DFT results

LiBa2IO6 (Fm-3m)
functional: HSE06 hybrid DFT
theoretical minimum vertical gap between the valence and conduction bands: 4.21 eV

Zr3V2As3 (No. 129)
functional: r2SCAN+rVV10
atomic volume: 17 Å³ per atom

MnSiTeO6 (No. 149)
functional: r2SCAN+U
formation energy: -2.0 eV per atom

Zr6PtBi2 (P-62m)
functional: phonons alone in r2SCAN, at 300 K
electron MFP at 300 K from r²SCAN: 4.2 nm

TaRhAl2 (No. 123)
functional: RPBE
formation energy: -0.5 eV per atom

ordered In0.5Ga0.5N (No. 115)
functional: DFT (PBEsol)
bulk modulus B0: 158 GPa

MgB2O4 (No. 148)
functional: HSE06 hybrid DFT
theoretical energy band gap: 8.0 eV

K2CuNbSe4 (No. 70)
functional: r2SCAN+rVV10
theoretical density: 4.03 g/cc
energy relative to competing phases: 8 meV per atom
crystal binding energy relative to isolated atoms: 4.02 eV per atom